## Li2BeH4 (P21/c), electrons
r²SCAN + SOC results
Seebeck coefficient at 300 K (doping 1e+18 per cm³): -452 μV/K
Seebeck coefficient at 300 K (doping 1e+19 per cm³): -259 μV/K
Seebeck coefficient at 300 K (doping 1e+20 per cm³): -100 μV/K
Seebeck coefficient at 300 K (doping 1e+21 per cm³): -25 μV/K